Simulation summary

Ti5Ge3 (P63/mcm, hexagonal) by SCAN => volume of the unit cell 253.4 Å³, number of formula units Z 2
In3P2As (Cm, monoclinic) by MACE-MPA-0 (machine-learned potential) => unit cell volume 662.4 Å³, number of formula units Z 4